HSE06 run on Zr6BiSb (space group Pm-3), arsenic incorporated on the bismuth sublattice, substitution level 1/4 finished: electronic density of states near the Fermi level (within about 0.4 eV) = 0.989 states/eV per atom
HSE06 run on Cu4Zr7S16 (space group R3m), Cu on Zr's site, site 9b at 0.17 0.83 0.89 (remark: further charges may be stable) finished: E(−2/−1) - E_VBM = 0.77 eV, E_CBM - E(−2/−1) = 0.32 eV